We ran DFT (r2SCAN) on TaMnGe in P-62m and found that its partial DOS of Ta 5d states at EF per eV and Ta atom is 0.43, its partial DOS of Mn 3d states at EF per eV and Mn atom is 0.62, its partial DOS of Ge 4s states at EF per eV and Ge atom is 0.007 and its partial DOS of Ge 4p states at EF per eV and Ge atom is 0.082.
We ran DFT (r2SCAN) on cubic CaSn7 in Fm-3m and found that its partial DOS of Ca 3d states at EF per eV and Ca atom is 0.26, its partial DOS of Sn 5s states at EF per eV and Sn atom is 0.052 and its partial DOS of Sn 5p states at EF per eV and Sn atom is 0.31.
We ran DFT (r2SCAN) on V4InGaN2 in P-6m2 and found that its partial DOS of V 3d states at EF per eV and V atom is 0.95, its partial DOS of In 5s states at EF per eV and In atom is 0.060, its partial DOS of In 5p states at EF per eV and In atom is 0.18, its partial DOS of Ga 4s states at EF per eV and Ga atom is 0.026, its partial DOS of Ga 4p states at EF per eV and Ga atom is 0.18 and its partial DOS of N 2p states at EF per eV and N atom is 0.10.
We ran DFT (r2SCAN) on rhombohedral CaZrZn17 in R3m and found that its partial DOS of Ca 3d states at EF per eV and Ca atom is 0.56, its partial DOS of Zr 4d states at EF per eV and Zr atom is 0.89 and its partial DOS of Zn 3d states at EF per eV and Zn atom is 0.006.
When tetragonal Pd7InTe2 in I4/mmm is calculated with DFT (r2SCAN), the partial DOS of Pd 4d states at EF per eV and Pd atom is 0.39, the partial DOS of In 5s states at EF per eV and In atom is 0.033, the partial DOS of In 5p states at EF per eV and In atom is 0.10, the partial DOS of Te 5s states at EF per eV and Te atom is 0.028 and the partial DOS of Te 5p states at EF per eV and Te atom is 0.69.
We ran DFT (r2SCAN) on tetragonal ErNi4As2 in P42/mnm and found that its partial DOS of Er 5d states at EF per eV and Er atom is 0.48, its partial DOS of Ni 3d states at EF per eV and Ni atom is 0.83, its partial DOS of As 4s states at EF per eV and As atom is 0.021 and its partial DOS of As 4p states at EF per eV and As atom is 0.36.
We ran DFT (r2SCAN) on tetragonal TmRu4B4 in I41/acd and found that its partial DOS of Tm 5d states at EF per eV and Tm atom is 0.58, its partial DOS of Ru 4d states at EF per eV and Ru atom is 1.26 and its partial DOS of B 2p states at EF per eV and B atom is 0.22.
When Zr2Cu in C2/m is calculated with DFT (r2SCAN), the partial DOS of Zr 4d states at EF per eV and Zr atom is 1.05 and the partial DOS of Cu 3d states at EF per eV and Cu atom is 0.12.